First-principles data

crystal; theory; remark; log10 of the doping limit in cm⁻³
GaAs, doped with 10^20.18 cm⁻³ Be, grown at 900 °C with anion share 0.6; HSE (33% exact exchange) defect energies in mass action; in holes, at the solubility limit; 20.11
SnSe with Na impurities at 10^16 cm⁻³, grown at 540 °C under conditions corresponding to 0.5 on a scale from anion-poor (0) to anion-rich (1); our DFT code (r²SCAN); in holes, at the solubility limit; 20.35
GaSb with Cd impurities at 10^17.4 cm⁻³, grown at 400 °C under conditions corresponding to 0.5 on a scale from anion-poor (0) to anion-rich (1); VASP (PBEsol with hybrid band edges); in holes, at the solubility limit; 19.14
GaSb with Zn impurities at 10^18.85 cm⁻³, grown at 700 °C under conditions corresponding to 1 on a scale from anion-poor (0) to anion-rich (1); VASP (PBEsol); in holes, at the solubility limit; 20.81
GaAs, doped with 10^19.12 cm⁻³ Zn, grown at 1000 °C with anion share 0.42; our DFT code (r²SCAN); in holes, at the solubility limit; 20.72
WSe2 with Nb impurities at 10^20.7 cm⁻³, grown at 900 °C under conditions corresponding to 0.65 on a scale from anion-poor (0) to anion-rich (1); VASP (PBEsol); in holes, at the solubility limit; 21.12
4H-SiC, doped with 10^20.7 cm⁻³ Al, grown at 2200 °C with anion share 0.5 and 10^−1 bar of hydrogen, annealed at 1200 °C; VASP (PBEsol with hybrid band edges); "hydrogen from H2 or its compound with the anion, whichever gives it the lower chemical potential; in holes, at the solubility limit"; 17.60